DFT results

| Compound | Symmetry | Functional | States at the Fermi level [per eV per atom] |
|---|---|---|---|
| Ru2MoGe | P4/mmm | r2SCAN meta-GGA | 0.62 |
| Fe2TbB2 | No. 139 | r2SCAN meta-GGA | 0.42 |
| CoFe | No. 38 | r2SCAN meta-GGA | 0.55 |
| Al2Os2LaB | No. 123 | r2SCAN meta-GGA | 0.31 |
| Np2FeN3 | No. 71 | r2SCAN meta-GGA | 0.60 |